[HSE06 hybrid DFT] SrCr0.75W0.25O4 in I4_1/a, no. 88, random alloy: calculated band gap = 4.0 eV
[r2SCAN+U] FeSb2O4 in P4_2/m, no. 84: energy above hull = 136 meV/atom, density = 5.12 g/cm³, formation energy with spin-orbit coupling = -1.369 eV/atom; vs experiment: FeSb2O4 (schafarzikite, P42/mbc): density 5.53 g/cm³ (single crystal)
[r2SCAN and HSE06] double perovskite IrMgNd2O6: electronic permittivity = 4.80, ionic permittivity = 11.4, refractive index = 2.19, birefringence = 0.067, reflectance below the gap = 0.139, electronic polarisability = 16.2 Å³ per formula unit
[HSE06 hybrid DFT] InZn2AgSe4 in I-42m, no. 121: calculated band gap = 1.5 eV
[r2SCAN meta-GGA] LaAg5Al7 in Imm2: elastic constant (C44) = 51.2 GPa, elastic constant (C55) = 56.3 GPa, elastic constant (C66) = 55.0 GPa
[r2SCAN meta-GGA] FeIrAs4 in P2/m: states at the Fermi level = 0.15 per eV per atom
[r2SCAN with HSE06 band edges] CuCaAs in P6_3/mmc, no. 194, point defect Co(Cu) (remark: further charges may be stable): zero phonon line (hole capture at charge -1) = 0.35 eV, relaxation energy (hole capture at charge -1) = 0.20 eV, mean phonon energy (hole capture at charge -1) = 21 meV, lower bound on the Huang Rhys factor (hole capture at charge -1) = 9.7, classical barrier to nonradiative capture (hole capture at charge -1) = 0.03 eV
[optB88-vdW] CdCs2GeCl6 in Fm-3m, no. 225 (remark: doubtful: it includes the strain energy of another functional's geometry): energy of formation = -1.7 eV/atom